r²SCAN with HSE06 band edges run on orthorhombic Sr2Si, N incorporated on the Si sublattice finished: number of unpaired electrons in the +1 charge state = 0.00, number of unpaired electrons in the 0 charge state = 1
r²SCAN with HSE06 band edges run on MgSe2O5 (Pbcn), interstitial Li (remark: further charges may be stable) finished: number of unpaired electrons in the +1 charge state = 0.00, number of unpaired electrons in the 0 charge state = 1
r²SCAN+rVV10 with HSE06 band edges run on Zn2TeSe (P-4m2), Se on Zn's site (remark: further charges may be stable) finished: number of unpaired electrons in the +1 charge state = 1, number of unpaired electrons in the 0 charge state = 0.00, number of unpaired electrons in the -2 charge state = 0.00
r²SCAN with HSE06 band edges run on tetragonal Er2Ge2O7, Al incorporated on the Ge sublattice (remark: further charges may be stable) finished: number of unpaired electrons in the 0 charge state = 1, number of unpaired electrons in the -1 charge state = 0.00
r²SCAN with HSE06 band edges run on tetragonal MgHgZn2S4 (#121), Hg vacancy defect (remark: further charges may be stable) finished: number of unpaired electrons in the +2 charge state = 0.00, number of unpaired electrons in the 0 charge state = 0.00, number of unpaired electrons in the -1 charge state = 1, number of unpaired electrons in the -2 charge state = 0.00
r²SCAN with HSE06 band edges run on cubic Ba2TiSnO6 (#225), H at an interstitial site (remark: further charges may be stable) finished: number of unpaired electrons in the +1 charge state = 0.00, number of unpaired electrons in the 0 charge state = 1
r²SCAN with HSE06 band edges run on orthorhombic Ag2GeO3 (#19), Ga incorporated on the Ge sublattice (remark: further charges may be stable) finished: number of unpaired electrons in the 0 charge state = 1, number of unpaired electrons in the -1 charge state = 0.00
r²SCAN with HSE06 band edges run on zinc-blende BeSe (#216), vanadium incorporated on the Be sublattice finished: number of unpaired electrons in the +1 charge state = 2, number of unpaired electrons in the 0 charge state = 3, number of unpaired electrons in the -1 charge state = 4
r²SCAN with HSE06 band edges run on β-K2SO4-type Ba2SiO4, Al incorporated on the Si sublattice (remark: further charges may be stable) finished: number of unpaired electrons in the 0 charge state = 1, number of unpaired electrons in the -1 charge state = 0.00
r²SCAN with HSE06 band edges run on trigonal BaBiSbO6 (#163), Sn incorporated on the Bi sublattice (remark: further charges may be stable) finished: number of unpaired electrons in the 0 charge state = 1, number of unpaired electrons in the -1 charge state = 0.00
r²SCAN with HSE06 band edges run on sulvanite Cu3NbS4 (#215), Cu self-interstitial finished: number of unpaired electrons in the +1 charge state = 0.00, number of unpaired electrons in the 0 charge state = 1
r²SCAN+rVV10 with HSE06 band edges run on monoclinic Rb2GeS3 (#12), Cl incorporated on the S sublattice, 4i site at (0.39, 0, 0.59) finished: number of unpaired electrons in the +1 charge state = 0.00, number of unpaired electrons in the 0 charge state = 1, number of unpaired electrons in the -1 charge state = 0.00